First-principles data

- TlBi(AsO₄)₂ (I-4): DFT-r2SCAN formation energy per atom -1.27 eV atom⁻¹
- MgGeN₂ (P3m1): DFT-PBEsol Voigt–Reuss–Hill shear modulus 70.96 GPa, Young's modulus E in the Hill approximation 181.5 GPa, stiffness matrix element C11 249.0 GPa, stiffness matrix element C12 96.29 GPa, stiffness matrix element C13 65.97 GPa
- Sc₃CSb (Pm-3m): DFT-r2SCAN magnetic moment per atom 0.00 μB per atom
- YPt₂Pb(10-12) surface (P6₃/mmc): r²SCAN+rVV10 workfunction 3.88 eV